Boltzmann equation in PET-MAD, on a structure that the potential relaxed and DFT didn't predicts that ZnBe2Te3 in Imm2 (temperature: 300) has a Tr(κL)/3 at 300 K (BTE, ML interatomic potential) of 22.12 W/m·K, a κph at 300 K along the most thermally conductive direction, from the BTE using a machine learning potential (MLP) of 24.42 W/m·K, a smallest principal value of the MLIP-based BTE lattice thermal conductivity tensor at 300 K of 19.95 W/m·K, a highest-to-lowest directional ratio of lattice thermal conductivity κl at 300 K obtained by solving the BTE with a machine learning potential (MLP) of 1.22, a mean lattice contribution to the thermal conductivity at 300 K with all elements monoisotopic (Boltzmann equation, machine-learnt potential) of 24.19 W/m·K and a MLIP-predicted mean relative line width of the phonon modes at 300 K from the Peierls-Boltzmann equation of 0.59 %.
r2SCAN+U gives Sr2MnNpO6 in P2_1/c a density of states effective mass for electrons of 5.7 m0, an effective density of states at the conduction band edge at 300 K of 3.4e+20 cm^-3, a CB1–CB2 separation within the CBM spin channel of 0.00 eV, an opposite-spin CB edge relative to the overall CB minimum of 0.20 eV, a mh of 2.0 m0 and a hole density-of-states effective mass of 1.6 m0.
r2SCAN meta-GGA gives Ca2NiAu in Amm2 an electric field gradient Vzz at Ni of 1.44 ×10²¹ V/m², an EFG asymmetry parameter η at the Ni site of 0.29, an absolute value of the nuclear quadrupole coupling constant of nickel of 5.63 MHz and a highest nuclear quadrupole resonance frequency of nickel of 2.85 MHz.
r2SCAN+rVV10 predicts that Ba8IrO2 in C2/m has a logarithmic derivative of the magnetic moment with respect to volume of -0.91 and a modulus of hydrostatic compression of 9.7 GPa.
r2SCAN meta-GGA gives Sr2AgGa7 in P-4m2 an ε1 at 633 nm of 1.1 and an imaginary permittivity ε″ at 633 nm of 25.
r2SCAN+U gives Sr2BiCoO6 in I4/m an ab-plane hole mass of 0.66 m0.
r2SCAN with HSE06 band edges predicts that N on C's site in 15R-SiC in R3m (site 3a at 0 0 0.58, in the growth that favours it most) has an E_form (EF at midgap) of 0.12 eV.
r2SCAN+rVV10 gives Rb2TlAs in P2_1/m a Rb 4p orbital occupancy per atom of 6.0, a mean energy of the filled rubidium 4p states measured from the valence band edge of -12.17 eV, a Tl 6s orbital occupancy per atom of 1.7, a mean energy of the filled thallium 6s states measured from the valence band edge of -5.79 eV, a Tl 6p orbital occupancy per atom of 1.8 and an As 4s orbital occupancy per atom of 1.7.
HSE06 hybrid DFT predicts that MgSc2Te4 in Fd-3m has a calculated Eg of 1.2 eV.
DFT-LDA predicts that Ta2MnRu in P4/mmm has a DOS within ~0.2 eV of EF of 0.922 states/eV per atom, an average band velocity magnitude at EF of 2.959 10⁵ m/s and a highest spin moment of any atom of 0.000 μB.
HSE06 with spin–orbit coupling predicts that mobile holes (h⁺) in BaAsF in Cmcm has a Seebeck coefficient (1e+18 cm⁻³ doping, 300 K) of -1 uV/K, a Seebeck coefficient (1e+19 cm⁻³ doping, 300 K) of -1 uV/K, a Seebeck coefficient (1e+20 cm⁻³ doping, 300 K) of 4 uV/K and a Seebeck coefficient (1e+21 cm⁻³ doping, 300 K) of 6 uV/K.
r2SCAN meta-GGA gives Mg6Pd5Pt in Cmmm a density of states at the Fermi energy including spin-orbit interaction of 0.30 per eV per atom.
r2SCAN meta-GGA gives Hf6O2N in P-31m a volume per atom of 15 Å3/atom.
r2SCAN meta-GGA predicts that the (001) surface of PdPtAgZn in P4mm (ending in Ag over Pd and, on the other side, ending in Pt over Zn) has a mean E_surf of 1.41 J/m^2 and a mean tensile surface stress τ (in-plane average) of 1.7 N/m.
r2SCAN meta-GGA gives LaBiAl2O6 in Imm2 (remark: signs depend on the cell's orientation) a Pockels tensor component r51 (electronic part) of 1.17 pm/V, a Pockels tensor component r33 (electronic part) of 0.39 pm/V, a Pockels tensor component r13 (electronic part) of 1.13 pm/V, a Pockels tensor component r42 (electronic part) of 0.07 pm/V and a Pockels tensor component r23 (electronic part) of 0.07 pm/V.
r2SCAN meta-GGA gives Y2Zn5Ga3 in P-4m2 a hyperbolic window width of 0.00 eV and an avg. Im ε_inter for λ from 800 to 2500 nm of 28.